Calculations on Ru<sub>2</sub>FeGa in P4/mmm with DFT-r2SCAN yield a cell volume of 53.00 Å³ and a number of formula units Z of 1. With DFT-r2SCAN, we obtain for Ca<sub>2</sub>PdGa<sub>3</sub>Al<sub>4</sub> in P-4m2 a cell volume (Z = 1) of 194.5 Å³. Calculations on silica in P6<sub>3</sub>22 with DFT-PBEsol yield a cell volume of 190.7 Å³ and a number of atoms in the cell of 12. Calculations on Ba2Sb in I4/mmm with DFT-PBEsol yield a cell volume (Z = 4) of 490.9 Å³. With DFT (LDA), we obtain for Mg<sub>2</sub>ZnO<sub>3</sub> in Cmc2<sub>1</sub> a cell volume (Z = 4) of 277.7 Å³. Calculations on Ta<sub>5</sub>Nb<sub>6</sub>Pd in Immm with DFT-r2SCAN yield a cell volume (Z = 2) of 425.7 Å³. With rVV10, we obtain for BeTe<sub>2</sub> in P-42<sub>1</sub>m a cell volume (Z = 2) of 173.5 Å³ and a volume per atom of 28.91 Å³. With HISS, we obtain for MgZr<sub>5</sub>ScSn in Amm2 a cell volume of 360.9 Å³, a number of formula units Z of 2 and a volume per atom of 22.56 Å³. Calculations on O<sub>2</sub>H<sub>5</sub>I in Cm with r2SCAN+rVV10 yield a cell volume of 205.1 Å³ and a number of atoms in the cell of 16. Calculations on YLaSiGeO<sub>7</sub> in P1 with MACE-MPA-0 (machine-learned potential) yield a cell volume of 160.9 Å³, a number of formula units Z of 1 and a volume per atom of 14.63 Å³. Calculations on Ba<sub>3</sub>GeTeF<sub>5</sub> in P-3m1 with r2SCAN+rVV10 yield a cell volume of 465.0 Å³ and a number of formula units Z of 2. With DFT-PBEsol, we obtain for KNa2BN2 in I4/mmm a cell volume (12 atoms) of 181.6 Å³ and a volume per atom of 15.13 Å³. Calculations on bromellite (beryllium oxide) with DFT-r2SCAN yield a cell volume (Z = 2) of 27.51 Å³. Calculations on TiMo7 in P4/mmm with AM05 yield a cell volume (Z = 1) of 121.6 Å³. Calculations on cubic cesium tin bromide with DFT-r2SCAN yield a cell volume (Z = 1) of 199.4 Å³. With DFT-r2SCAN, we obtain for Fr2WOCl5 in I4mm a cell volume of 565.9 Å³ and a number of formula units Z of 2.